Formula  Space group  System  Theory  Remark  Result  experiment
monoclinic Bi2Rh2SeS  P21, #4  -  TASK  doubtful  m_h* (harmonic average over directions) 0.327 mₑ  -
trigonal Se  P3121, #152  +1.5% shear strain between [11-20] and [0001]  SCAN+rVV10  doubtful: it relaxed to a cell whose proportions differ from the given one's by over 8%  m_h* (harmonic average over directions) 0.359 mₑ; median ħω of optical transitions 3.407 eV; E_strained − E_unstrained 0.454 meV/atom; σ_shear 0.322 GPa  unstrained Se (trigonal, P3121): hole mass 1.4 m_e (density-of-states)
C10H8Br2I2N2Pd  P-1  -  DFT (LDA)  doubtful  m_h* (harmonic average over directions) 5.168 mₑ  -
monoclinic C10H10O2S2  C2/c, #15  -1.5% biaxial strain in the (010) plane  rVV10  doubtful  m_h* (harmonic average over directions) 8.289 mₑ  -
monoclinic CdMgSeTe  Cc, #9  -  TASK  -  m_h* (harmonic average over directions) 0.534 mₑ  -
rhombohedral ZnPb4S2Se3  R-3m, #166  -  optB88-vdW  -  m_h* (harmonic average over directions) 0.140 mₑ  -
SnBrI  Pnma  -  rVV10  -  m_h* (harmonic average over directions) 0.552 mₑ  -
SrCaN12  F222  -  rev-vdW-DF2  doubtful  m_h* (harmonic average over directions) 6.349 mₑ  -